Compound & Space group & Functional & Vibrational free energy (50 K) [meV/atom] & Vibrational free energy (100 K) [meV/atom] & Vibrational free energy (200 K) [meV/atom] & Vibrational free energy (298 K) [meV/atom] & Vibrational free energy (600 K) [meV/atom] & Vibrational free energy (1000 K) [meV/atom] \\
\hline
Ni2Si(P2O7)2 & C2/c, No. 15 & r2SCAN+U & 99 & 98 & 91 & 79 & 10 & -131 \\
PbCuAsO4 & P-1, No. 2 & r2SCAN & 62 & 58 & 43 & 20 & -87 & -284 \\
CaSnIrO6 & P-31c & r2SCAN & 68 & 66 & 57 & 41 & -45 & -213 \\
AuAlS2 & R-3m & r2SCAN & 44 & 40 & 24 & -2 & -120 & -336 \\
Cs3(B12H12)Br & R-3m & r2SCAN & 168 & 165 & 157 & 145 & 87 & -32 \\
Zn3BeTe4 & P-43m, No. 215 & r2SCAN+rVV10 & 29 & 24 & 2 & -32 & -177 & -428 \\
CsHg5Cl11 & C2/m, No. 12 & r2SCAN+rVV10 & 21 & 13 & -18 & -60 & -233 & -521 \\
LuCuS2 & Pnma & r2SCAN & 32 & 28 & 8 & -23 & -159 & -398 \\
Sr3GeO & Pnma & r2SCAN+rVV10 & 28 & 23 & 0.0 & -34 & -180 & -433 \\
Sr2Bi2Te5 & P-3m1, No. 164 & r2SCAN+rVV10 & 15 & 6 & -26 & -70 & -251 & -551 \\
ZnFeTi(PO4)3 & R3c, No. 161 & r2SCAN+U & 91 & 89 & 82 & 68 & -6 & -155 \\
Hf2TiNi2Rh2As4 & Pm & r2SCAN & 31 & 27 & 9 & -20 & -153 & -388 \\
SrI2 & Pnma & r2SCAN+rVV10 & 13 & 3 & -32 & -80 & -270 & -582 \\
ScGa2MoO6 & C2/c, No. 15 & r2SCAN+U & 71 & 70 & 62 & 48 & -32 & -192 \\
TlGeS2 & Pnma, No. 62 & r2SCAN+rVV10 & 29 & 22 & -4 & -41 & -196 & -461 \\
Mg2Al2Te2S3 & P-3m1, No. 164 & r2SCAN+rVV10 & 39 & 36 & 19 & -7 & -129 & -350 \\
CaCu5-type YNi5 & - & r2SCAN & 34 & 32 & 16 & -11 & -135 & -358 \\
Sr2YAlS5 & Cmc21 & r2SCAN & 37 & 34 & 18 & -9 & -133 & -355 \\
Sr2NF & Fd-3m, No. 227 & r2SCAN & 36 & 33 & 16 & -12 & -137 & -363 \\
V3MoS8 & Cm, No. 8 & r2SCAN+rVV10 & 52 & 50 & 40 & 22 & -74 & -258 \\
SrZn(OH)4·H2O & P-1, No. 2 & r2SCAN & 172 & 171 & 163 & 149 & 79 & -57 \\
Rb2LiAsO4 & Cmc2_1, No. 36 & r2SCAN & 59 & 56 & 40 & 16 & -94 & -296 \\
TiS & P63/mmc & r2SCAN & 48 & 47 & 37 & 18 & -80 & -269 \\
BiZn2SbO6 & R3, No. 146 & r2SCAN & 59 & 56 & 44 & 24 & -76 & -264 \\
Ag6ZnF8 & R-3, No. 148 & r2SCAN & 30 & 24 & 2 & -31 & -176 & -427 \\
B2 ScRu & - & r2SCAN & 32 & 29 & 12 & -15 & -143 & -372 \\
Mg5CdO6 & C2/m, No. 12 & r2SCAN & 66 & 66 & 60 & 46 & -31 & -189 \\
Sr2YCu2GaO7 & Ima2, No. 46 & r2SCAN & 55 & 53 & 42 & 22 & -77 & -265 \\
CuSc5Se8 & F-43m, No. 216 & r2SCAN & 29 & 25 & 5 & -27 & -166 & -409 \\
Fe3Co & Cmmm, No. 65 & r2SCAN & 43 & 42 & 31 & 10 & -94 & -291 \\
Gd3MoO7 & P2_12_12_1, No. 19 & r2SCAN+U & 59 & 57 & 46 & 26 & -70 & -254 \\
TiFe6Ge6 & P6/mmm & r2SCAN & 36 & 34 & 20 & -5 & -124 & -341 \\